Simulation summary

PuFe₂CsCl₈ (C2, no. 5) by r2SCAN+U+rVV10 => unit cell volume 727.9 Å³, number of atoms in the cell 24
MnGa3O6 (C2/m) by r2SCAN+U => conventional cell volume (20 atoms) 206.8 Å³
SnIrZr (P6̄2c, no. 190) by PET-OMATPES (a learned potential that was trained on r2SCAN), at its own relaxed structure and not DFT's => conventional cell volume 346.7 Å³, number of formula units Z 6
CdMgSe₂ (R3m, no. 160) by MACE-MPA-0+D3(BJ) (machine-learned potential) => unit cell volume (hexagonal axes) 329.7 Å³, number of formula units Z 3